Simulation summary

Formula & Method & Result \\
\hline
R-3m SrZrN2(10-14) on Fm-3m GeTe(110) & r2SCAN+rVV10 & ideal work of separation 0.93 J/m2; shortest interatomic distance across the interface 1.81 Å; interface dipole -2.07 eV \\
two-layer CdCl$_2$ & r2SCAN+rVV10 & W$_{sep}$ 0.184 J/m2; interlayer sliding stiffness 11.9 GPa/nm; interlayer gap between outermost atomic planes 2.97 Å \\